Calculated properties

Sn4SrSe2S3 (space group Immm) by DFT-LDA (remark: doubtful: the gap is so narrow that the bands may be crossed or inverted) -> computed minimum direct energy gap 0.228 eV